1. Ge2 P2 S6 (#7): r2SCAN and r2SCAN+rVV10 (remark: signs depend on the cell's orientation) r21^el -0.95 pm/V, r11^el -1.57 pm/V, r62^el -0.85 pm/V, r33^el -1.05 pm/V, r23^el -0.30 pm/V, r51^el -0.54 pm/V
2. CaMg3Si4O12 (C2): DFT (r2SCAN) (remark: signs depend on the cell's orientation) r22^el 0.07 pm/V, r12^el 0.12 pm/V, r61^el 0.12 pm/V, r32^el -0.10 pm/V, r43^el -0.10 pm/V, r63^el -0.10 pm/V
3. Al1 Nb3 O24 P6 (#146): DFT (r2SCAN) (remark: signs depend on the cell's orientation) r33^el 0.81 pm/V, r11^el 0.50 pm/V, r22^el -0.42 pm/V, r13^el -0.31 pm/V, r51^el -0.32 pm/V, r41^el 0.00 pm/V
4. CdBr2 (P63mc): r2SCAN and r2SCAN+rVV10 (remark: signs depend on the cell's orientation) r33^el 0.20 pm/V, r51^el 0.16 pm/V, r13^el 0.14 pm/V